First-principles data

With HSE06, we obtain for Ga₂Ag₃Cu₃Ca₄ in #166 (superlattice, 1/1 stacking) a calculated electronic band gap of 0.00 eV. With HSE06, we obtain for TiP in #225 a calculated electronic band gap of 0.00 eV. With HSE06, we obtain for AuLiSe in #63 a calculated electronic band gap of 1.70 eV. Calculations on NiCu₃PdSc in #160 (+1.5% (0001) biaxial strain, out-of-plane dimension fixed) with LDA yield a calculated electronic band gap of 0.00 eV. With r2SCAN, we obtain for GaPt₆Ge in #121 (biaxially strained by +0.8% in the (001) plane) a calculated electronic band gap of 0.00 eV. Calculations on the (010) surface of Ag2H2F5 in Immm (7.2 Å film) with HSE06 yield a calculated electronic band gap of 0.00 eV. Calculations on Zn₆HgTe₇ in #160 with mTASK yield a calculated electronic band gap of 1.52 eV. With r2SCAN, we obtain for AlGaB₂N₄ in #38 a calculated electronic band gap of 3.66 eV. Calculations on VCe₃O₆ in #148 with HSE06 yield a calculated electronic band gap of 1.31 eV. Calculations on Y₂SrSe₄ in #63 with r²SCAN+rVV10 yield a calculated electronic band gap of 1.34 eV. Calculations on IrCoLuGe₂ in #119 (biaxially strained by +0.75% in the (001) plane) with HSE06 yield a calculated electronic band gap of 0.00 eV. Calculations on PtSBr2 in P-1 with HSE06 yield a calculated electronic band gap of 2.33 eV.